[DFT-r2SCAN] Tl2FePd3S6 (P-3m1): theoretical density = 6.37 g/cm3, formation energy with respect to competing phases = 31 meV per atom, cohesive energy = 3.71 eV atom⁻¹
[DFT-r2SCAN] CuScS2 (P3m1): theoretical density = 3.95 g/cm3, formation energy with respect to competing phases = -32 meV per atom
[r²SCAN+U] Cu3CrF12 (P21/m): theoretical density = 4.15 g/cm3, formation energy with respect to competing phases = 17 meV per atom
[DFT-r2SCAN] KWSbO6 (Ima2): theoretical density = 5.35 g/cm3, formation energy with respect to competing phases = -27 meV per atom, cohesive energy = 5.23 eV atom⁻¹; vs expt.: KWSbO6 (pyrochlore-related, Fd-3m): density 5.4886 g/cm³ (powder, calculated from X-ray cell)
[DFT-r2SCAN] CsLiFe2O4 (Pma2): theoretical density = 4.21 g/cm3, formation energy with respect to competing phases = 46 meV per atom, cohesive energy = 4.67 eV atom⁻¹
[DFT-r2SCAN] BiGaO3 (Cm): theoretical density = 8.30 g/cm3, formation energy with respect to competing phases = 27 meV per atom, cohesive energy = 4.37 eV atom⁻¹
[DFT-r2SCAN] CaPbF4 (P4/mmm): theoretical density = 5.84 g/cm3, cohesive energy = 4.78 eV atom⁻¹
[r²SCAN+U] AcVO3 (Pm-3m): theoretical density = 8.61 g/cm3, formation energy with respect to competing phases = 17 meV per atom
[DFT-r2SCAN] CaBe2Ge2-type NdNi2As2: theoretical density = 8.28 g/cm3, formation energy with respect to competing phases = -7 meV per atom, total density of states (TDOS) at E_F = 0.35 per eV per atom
[r²SCAN+U] CsNaFeO3 (Cmcm): theoretical density = 4.71 g/cm3, formation energy with respect to competing phases = 56 meV per atom
[r²SCAN+rVV10] RbRh2NbO6 (P6322): theoretical density = 5.00 g/cm3, formation energy with respect to competing phases = 99 meV per atom, cohesive energy = 5.39 eV atom⁻¹
[DFT-PBEsol] MgAgSn (F-43m): theoretical density = 6.235 g/cm3, average distance from each atom to its closest neighbor = 2.789 Å, lattice constant a = 6.442 Å, ⟨d⟩ from the Ag site to its 8 NNs = 2.789 Å
[DFT-r2SCAN] ScW2Rh (P4mm): theoretical density = 13.05 g/cm3, formation energy with respect to competing phases = 422 meV per atom, cohesive energy = 6.47 eV atom⁻¹, total density of states (TDOS) at E_F = 0.31 per eV per atom
[r²SCAN+D4] Ag2TeBr6 (R-3): theoretical density = 5.12 g/cm3
[DFT-r2SCAN] NaAuSe (I4/m): theoretical density = 5.58 g/cm3, cohesive energy = 3.03 eV atom⁻¹
[DFT-r2SCAN] HoIn3 (Pm-3m): theoretical density = 8.76 g/cm3, formation energy with respect to competing phases = -80 meV per atom, total density of states (TDOS) at E_F = 0.47 per eV per atom